r2SCAN+rVV10 predicts that a-(TiO₂)₀.₅₇₁(HfO₂)₀.₂₈₆(La₂O₃)₀.₁₄₃ (remark: a learned potential made the glass) has a Cahill-Watson-Pohl minimum thermal conductivity at room temperature of 0.94 W/m-K, a Cahill–Pohl κ_min(T → ∞) of 1.1 W/m-K, a compressional wave velocity of 5.12 km/s and a transverse elastic wave velocity of 2.66 km/s.
r2SCAN+rVV10 predicts that amorphous La50Nb19Si17Bi14 oxide (remark: a learned potential made the glass) has a Cahill-Watson-Pohl minimum thermal conductivity at room temperature of 0.72 W/m-K, a Cahill–Pohl κ_min(T → ∞) of 0.77 W/m-K, a compressional wave velocity of 4.26 km/s and a transverse elastic wave velocity of 2.14 km/s.
r2SCAN+rVV10 predicts that a-(TiO₂)₀.₇₇₂(Ta₂O₅)₀.₀₈₇(ZrO₂)₀.₁₄₁ (remark: a learned potential made the glass) has a Cahill-Watson-Pohl minimum thermal conductivity at room temperature of 1.1 W/m-K, a Cahill–Pohl κ_min(T → ∞) of 1.3 W/m-K, a compressional wave velocity of 5.79 km/s and a transverse elastic wave velocity of 2.99 km/s.
r2SCAN+rVV10 predicts that a-(HfO₂)₀.₆₂₆(La₂O₃)₀.₂₂₇(TiO₂)₀.₁₄₇ (remark: a learned potential made the glass) has a Cahill-Watson-Pohl minimum thermal conductivity at room temperature of 0.83 W/m-K, a Cahill–Pohl κ_min(T → ∞) of 0.91 W/m-K, a compressional wave velocity of 4.70 km/s and a transverse elastic wave velocity of 2.38 km/s.
r2SCAN+rVV10 predicts that amorphous Hf76Si17Al7 oxynitride with 50% N (remark: a learned potential made the glass) has a Cahill-Watson-Pohl minimum thermal conductivity at room temperature of 0.98 W/m-K, a Cahill–Pohl κ_min(T → ∞) of 1.1 W/m-K, a compressional wave velocity of 5.16 km/s and a transverse elastic wave velocity of 2.74 km/s.
r2SCAN+rVV10 predicts that a-Al₀.₆₆Ca₀.₂Si₀.₁₄O₁.₁₂₅N₀.₂₃ (remark: a learned potential made the glass) has a Cahill-Watson-Pohl minimum thermal conductivity at room temperature of 1.3 W/m-K, a Cahill–Pohl κ_min(T → ∞) of 1.7 W/m-K, a compressional wave velocity of 7.45 km/s and a transverse elastic wave velocity of 4.18 km/s.
r2SCAN+rVV10 predicts that amorphous As5Te78S11Se6 (remark: a learned potential made the glass; its conductivities tend to be high) has a Cahill-Watson-Pohl minimum thermal conductivity at room temperature of 0.23 W/m-K, a Cahill–Pohl κ_min(T → ∞) of 0.23 W/m-K, a compressional wave velocity of 2.14 km/s and a transverse elastic wave velocity of 1.13 km/s.
r2SCAN+rVV10 predicts that a-(SiO₂)₀.₇₇(MgO)₀.₂₃ (remark: a learned potential made the glass) has a Cahill-Watson-Pohl minimum thermal conductivity at room temperature of 1.0 W/m-K, a Cahill–Pohl κ_min(T → ∞) of 1.2 W/m-K, a compressional wave velocity of 5.86 km/s and a transverse elastic wave velocity of 3.39 km/s.
r2SCAN+rVV10 gives a-(Al₂O₃)₀.₇₀₉(P₂O₅)₀.₁₀₉(SiO₂)₀.₁₈₂ (remark: a learned potential made the glass) a Cahill-Watson-Pohl minimum thermal conductivity at room temperature of 1.3 W/m-K, a Cahill–Pohl κ_min(T → ∞) of 1.6 W/m-K, a compressional wave velocity of 7.12 km/s and a transverse elastic wave velocity of 4.01 km/s.